At the SevenNet-0 (machine-learned potential) level, MnP-type CrP (Pnma) shows a cell volume V of 97.49 Å³ and a number of formula units Z of 4.
At the vdW-DF3-opt2 level, GeSbAsTe (R3m) shows a volume of the unit cell (hexagonal axes) of 322.8 Å³ and a number of atoms in the cell of 12.